Computed values

[the study of adsorption in HSE06 (starting from r²SCAN's structures)] Nb3Tc (110) surface [P4/mmm]: E_ads(O) from HSE06 = -2.563 eV
[the study of adsorption in HSE06 (starting from r²SCAN's structures)] La3Ga4 [Immm], (112) surface: E_ads(O) from HSE06 = -1.953 eV